Simulation summary

| compound | space group | case | functional | remark | result |
|---|---|---|---|---|---|
| AuNbS3 | P21/m | - | r2SCAN+rVV10 shifted to the HSE06 gap | - | theoretical onset above band gap 0.18 eV; direct absorption at 589 nm 27 per μm; efficiency of an ideal solar cell 0.5 μm thick by direct absorption 14.8 % |
| Ru(0001) bonded to Si$_{3}$N$_{4}$(0001) (α-silicon nitride structure) | - | - | r2SCAN+rVV10 with HSE06 band edges | - | electron barrier 3.69 eV |
| non-crystalline Al$_{37.6}$Si$_{6.6}$O$_{27.9}$N$_{27.9}$ | - | - | r2SCAN+rVV10 | a learned potential made the glass | density 3.10 g/cm³ |
| monoclinic La$_{6}$GaTe$_{5}$ | C2/m, no. 12 | - | r2SCAN+rVV10 | - | plasma frequency 3.32 eV; rms Fermi velocity 5.41 ×10⁵ m/s; resistivity times mean free path 24.8 ×10⁻¹⁶ Ω m²; lowest plasma frequency 3.27 eV; highest plasma frequency 3.36 eV; resistivity times mean free path along best axis 23.9 ×10⁻¹⁶ Ω m² |
| LiBaAs | P-6m2 | La on Ba's site | r2SCAN+rVV10 with HSE06 band edges | - | unpaired electrons (charge +1) 0.00; unpaired electrons (charge 0) 1 |
| cubic Rh$_{2}$ZnIn | Fm-3m, no. 225 | - | DFT (r2SCAN) | - | unscreened plasma energy of free electrons 5.64 eV; lowest plasmon 12.99 eV; sunlight absorbed by an opaque piece 43 %; daylight through a 10 nm film 25 %; mean interband ε2 from 800 to 2500 nm 16 |
| C12H6F4 | P-1 | - | hybrid DFT (HSE06) | - | theoretical band gap 3.54 eV |
| tetragonal Ca$_{3}$PN$_{3}$ | P4/mmm, no. 123 | - | HSEsol | - | lowest optical phonon at the zone centre (negative if imaginary) -621.8 cm⁻¹ |
| tetragonal Sr$_{5}$Mg$_{3}$ | P4/mmm, no. 123 | - | DFT (r2SCAN) | - | formation energy -0.03 eV per atom |
| orthorhombic HfV$_{5}$Ga$_{6}$ | Cmmm, no. 65 | - | DFT (r2SCAN) | - | states at Fermi level with spin-orbit coupling 0.40 per eV per atom |
| monoclinic LaTlInYSe$_{4}$ | P2/m, no. 10 | - | DFT (PBEsol) | - | hole mass (harmonic mean over directions) 0.250 m_e |
| rhombohedral Li$_{4}$DySc$_{3}$Se$_{8}$ | R-3m, no. 166 | - | DFT (r2SCAN) | - | nearest neighbours (Sc–Se) 2.72 Å; nearest neighbours (Li–Se) 2.73 Å; nearest neighbours (Dy–Se) 2.81 Å |